Fm-3m ZrN(100) on Pm-3m SrTl(100)
functional: r2SCAN+rVV10
interface separation energy: 1.37 J m-2
shortest distance across the interface: 2.75 angstrom
work function of ZrN minus that of SrTl: -1.83 eV

magnesium oxide (MgO), oxygen vacancy hopping, charge state +2
functional: r²SCAN
remark: not checked against measurements
migration energy for a nearest-neighbour jump of 2.97 Å: 2.22 eV